Simulation summary

When Mg2WRh5B2 (P4/mbm) is calculated with DFT-r2SCAN, the energy above the hull (EAH) is 34 meV/atom, the cohesive energy per atom is 5.57 eV per atom, the DOS(EF) is 0.32 per eV per atom, the bare electronic specific heat coefficient γ is 7.6 mJ/(mol K²), the mass density is 9.71 g/cm3 and the SOC-corrected formation energy is -0.471 eV per atom.
When PtPd2Ge4 (R-3m) is calculated with PBEsol+DMFT, the linear specific heat coefficient γ is 6.048 mJ/(mol K²).
When Sc4NiGa (P21/m) is calculated with DFT-r2SCAN, the energy above the hull (EAH) is 77 meV/atom, the cohesive energy per atom is 4.32 eV per atom, the DOS(EF) is 0.77 per eV per atom, the bare electronic specific heat coefficient γ is 10.86 mJ/(mol K²) and the mass density is 4.35 g/cm3.
We ran DFT-r2SCAN on Ti3Ni4Sb4 (I-42m) and found that its heat capacity Cv at 50 K is 54 J/(mol K), its heat capacity Cv at 100 K is 150 J/(mol K), its heat capacity Cv at 200 K is 230 J/(mol K), its heat capacity Cv at 298 K is 253 J/(mol K), its heat capacity Cv at 600 K is 268 J/(mol K) and its heat capacity Cv at 1000 K is 273 J/(mol K).
We ran r²SCAN+rVV10 on Bi2Sb2Te3Se3 (R3m) and found that its entropy of lattice vibrations at 50 K is 90 J/(mol K), its entropy of lattice vibrations at 100 K is 214 J/(mol K), its entropy of lattice vibrations at 200 K is 371 J/(mol K), its entropy of lattice vibrations at 298 K is 468 J/(mol K), its entropy of lattice vibrations at 600 K is 640 J/(mol K) and its entropy of lattice vibrations at 1000 K is 768 J/(mol K).
We ran DFT-r2SCAN on Y4Pt2Zn (R-3m) and found that its energy above the hull (EAH) is 46 meV/atom, its cohesive energy per atom is 5.08 eV per atom, its DOS(EF) is 0.54 per eV per atom, its bare electronic specific heat coefficient γ is 8.96 mJ/(mol K²), its mass density is 8.04 g/cm3 and its SOC-corrected formation energy is -0.882 eV per atom.
We ran r²SCAN+rVV10 on Y5AuTe4 (I4/m) and found that its energy above the hull (EAH) is 21 meV/atom, its cohesive energy per atom is 5.01 eV per atom, its DOS(EF) is 0.28 per eV per atom, its bare electronic specific heat coefficient γ is 6.7 mJ/(mol K²), its mass density is 6.70 g/cm3 and its SOC-corrected formation energy is -1.464 eV per atom.
We ran DFT-r2SCAN on RuIr2Ga3 (Cmmm) and found that its energy above the hull (EAH) is 4 meV/atom, its cohesive energy per atom is 5.31 eV per atom, its DOS(EF) is 0.19 per eV per atom, its bare electronic specific heat coefficient γ is 2.64 mJ/(mol K²), its mass density is 14.08 g/cm3 and its SOC-corrected formation energy is -0.443 eV per atom.
We ran DFT-r2SCAN on GdVO4 (P4/nbm) and found that its entropy of lattice vibrations at 50 K is 7.2 J/(mol K), its entropy of lattice vibrations at 100 K is 28.8 J/(mol K), its entropy of lattice vibrations at 200 K is 76.2 J/(mol K), its entropy of lattice vibrations at 298 K is 116.4 J/(mol K), its entropy of lattice vibrations at 600 K is 204.6 J/(mol K) and its entropy of lattice vibrations at 1000 K is 277.2 J/(mol K).
When IrRh (R-3m) is calculated with PBEsol+DMFT, the linear specific heat coefficient γ is 6.168 mJ/(mol K²).
When CoNi3Cu2 (P3m1) is calculated with PBEsol+DMFT, the linear specific heat coefficient γ is 54.018 mJ/(mol K²).
We ran DFT-r2SCAN on CaLaS2 (P4/mmm) and found that its entropy at 298.15 K is 123.04 J/(mol K).